In experiments on unstrained Au (Fm-3m), the electron–phonon coupling constant is 0.13 (femtosecond pump-probe reflectivity). r²SCAN predicts that Au (space group Fm-3m) (+1.5% biaxial strain in the (110) plane) has a λ of 0.223 and an electron mean free path (EMFP) at 300 K of 28.53 nm.
RPBE gives Rb<sub>2</sub>CoS<sub>3</sub> (space group C2/m) (compare: mixture) a RPBE equilibrium volume of 33.39 Å³/atom, an E<sub>form</sub> (GGA-RPBE) of -0.677 eV per atom and a highest RPBE on-site magnetic moment of 2.15 Bohr magnetons.
r²SCAN predicts that Na2SiO3 (space group Cmc21) has an optical permittivity ε<sub>opt</sub> of 2.33, a minimum optical phonon frequency at q = 0 of 141 1/cm, a highest Γ-point phonon frequency including LO–TO splitting of 1107 1/cm and an average frequency of the IR-active modes of 268 1/cm.
r2SCAN+U predicts that CsMoBr₃ (space group #15) has a maximum local moment m<sub>max</sub> of 2.97 Bohr magnetons, a saturation magnetization of 0.00 T and a magnetic energy difference ΔE = E<sub>other</sub> − E<sub>FM</sub> (lowest-energy other order) of -49 meV per magnetic atom.
r²SCAN gives LiTiSi (space group P4/nmm) a volumetric mass density of 3.08 g/cm3, a ΔE vs. competing phases of 127 meV per atom, an energy of cohesion of 4.09 eV per atom and a DOS(E<sub>F</sub>) of 0.46 per eV per atom.
PET-OMat-S (machine-learned potential) predicts that HfZr<sub>2</sub>N<sub>3</sub> (space group I4/mmm) has a modulus of rigidity (Hill average) of 130.3 GPa, an aggregate Young's modulus Y (VRH) of 331.1 GPa, a c<sub>11</sub> of 413.7 GPa, a c<sub>12</sub> of 201.9 GPa, a c<sub>13</sub> of 117.5 GPa and a c<sub>33</sub> of 461.7 GPa.
PBEsol with the coupling to phonons predicts that Ni3CdZn2 (space group P4/mmm) has an electronic specific heat coefficient γ of 5.05 mJ/(mol K²).
HSE06@PBE gives GaBPSb (space group P3m1) (+0.8% biaxial strain in the (10-10) plane) a computed E<sub>gap</sub> of 1.12 eV.
r²SCAN gives AlBNAs (space group R3m) (+0.8% biaxial strain in the (10-10) plane) an a of 3.249 angstrom, a lattice parameter c of 16.38 angstrom, a volumetric mass density of 4.191 g/cm3, a mean distance to the closest neighbouring atom of 1.800 angstrom, a shortest As nearest-neighbour distance of 2.048 angstrom and a longest As bond length in the first coordination shell of 2.056 angstrom.
MACE-MPA-0 (machine-learned potential) predicts that WV2 (space group Fd-3m) has a softest optical mode frequency at q = 0 (negative if unstable) of 117.7 1/cm.
r²SCAN predicts that ScZr<sub>2</sub>Te (space group I-4) has a net magnetic moment μ of 0.00 μB/atom.
r2SCAN, from the optical spectrum predicts that Sc<sub>2</sub>Sn<sub>7</sub> (space group Immm) has a Drude plasma energy ħω_p of 5.04 eV.
Experiment gives LiVO2 (R-3m) a density of 4.4 g/cm³. r²SCAN predicts that LiVO<sub>2</sub> (space group C2/m) has a volumetric mass density of 4.25 g/cm3, a ΔE vs. competing phases of 32 meV per atom and an energy of cohesion of 5.53 eV per atom.
HSE gives Cs<sub>2</sub>CaGeCl<sub>6</sub> (space group Fm-3m) a computed E<sub>gap</sub> of 4.71 eV.
r²SCAN gives TiRh<sub>6</sub>Ir<sub>3</sub> (space group C2/m) a volumetric mass density of 14.77 g/cm3, a ΔE vs. competing phases of 34 meV per atom, an energy of cohesion of 6.15 eV per atom and a DOS(E<sub>F</sub>) of 0.92 per eV per atom.
r2SCAN, harmonic gives LiNi2Si (space group Fm-3m) (element: Ni) a lowest zone-centre optical mode frequency calculated with r2SCAN (negative if imaginary) of 200 1/cm, a highest Γ-point phonon frequency without LO-TO splitting (r2SCAN) of 516 1/cm, a min. cell-doubling phonon freq. (r2SCAN, imaginary as negative) of 148 1/cm, a phonon ω<sub>min</sub> (r2SCAN, negative if imaginary, else 0) of 0 1/cm, a maximum phonon energy ħω_max (r²SCAN) of 517 1/cm and an average phonon frequency ⟨ω⟩ calculated with r2SCAN of 293 1/cm.